Computed values

We ran r²SCAN+rVV10 with HSE06 band edges on a silver monovacancy in AgIn3P2Te2 (space group P-4m2, No. 115) (in the growth limit that most favours this defect) and found that its E_form (EF at midgap) is 0.11 eV. We ran AM05 on LaGa2Si2 (space group P-3m1, No. 164) and found that its heat of formation is -0.39 eV/atom. We ran r2SCAN meta-GGA on SrY2S4 (space group Pnma, No. 62) (calculated at 600 K) and found that its force from third-order IFCs as % of that from second-order IFCs at classical thermal displacements is 25, its percentage of the inverse lifetime of heat-carrying phonons due to four-phonon collisions is 18 and its Wigner coherence term as a percentage of total κL is 23. When the Mössbauer signal from 121Sb nuclei in Ca4Sb2N (space group I4/mmm, No. 139) is calculated with r²SCAN+rVV10, the δ(Sb) relative to InSb is 1.21 mm/s, the nuclear quadrupole coupling constant of antimony is 0.59 mm/s, the electric field gradient Vzz at Sb is -1.36 ×10²¹ V/m² and the antimony electric field gradient (EFG) asymmetry parameter is 0.00. When Sc3GeN2 (space group P6_3/mmc, No. 194) is calculated with r2SCAN meta-GGA, the magnetic moment is 0.00 Bohr magnetons per atom. We ran PET-OMat-S (machine-learned potential) on Hf3Ru4Zn (space group R-3m) and found that its bulk modulus K is 188 GPa. When c-sodium thioantimonate is calculated with r2SCAN meta-GGA, the powder d_eff is 12.5 pm/V, the maximum SHG coefficient d for parallel pump and harmonic polarizations is 17.1 pm/V, the refractive index is 2.089 and the Miller's ratio is 0.329 pm/V. When hole transport in Ru2As3P (space group Pm, No. 6) is calculated with r²SCAN + spin-orbit coupling (remark: The undoped crystal's own electrons and holes change the coefficient by 10 μV/K or more up to 10¹⁸ per cm³ at 600 K and up to 10²⁰ at 900 K, and the second set's often at heavier doping and lower temperature too. Those values hang on the gap, and on giving electrons and holes the same relaxation time. r2SCAN usually makes a gap too narrow. HSE06 gives these bands a gap of 0.84 eV), the S (900 K, doping 1e+18 cm⁻³) is 53 μV K⁻¹, the S (900 K, doping 1e+19 cm⁻³) is 214 μV K⁻¹, the S (900 K, doping 1e+20 cm⁻³) is 331 μV K⁻¹ and the S (900 K, doping 1e+21 cm⁻³) is 185 μV K⁻¹.